Compound, Space group, Functional, Remark, Result
non-crystalline 30.7Al2O3·43.1SiO2·26.1SrO, -, r2SCAN with HSE06's shift, a learned potential made the glass, calculated Tauc gap 6.037 eV; refractive index at 633 nm 1.596
BaPtAsO6, #149, r2SCAN, -, mean phonon frequency 364 cm-1; Debye temperature of the mean phonon frequency 698 K; widest phonon gap 54 cm-1; zero point energy 67.7 meV/atom; isochoric specific heat at 298 K 0.335 J/(g K)